At the r²SCAN level, CuAu-ordered GaInP2 shows a phonon entropy Sph(50 K) of 12.8 J/(mol K), a phonon entropy Sph(100 K) of 37.2 J/(mol K), a phonon entropy Sph(200 K) of 81.6 J/(mol K), a phonon entropy Sph(298 K) of 115.2 J/(mol K), a phonon entropy Sph(600 K) of 180.4 J/(mol K) and a phonon entropy Sph(1000 K) of 230.4 J/(mol K).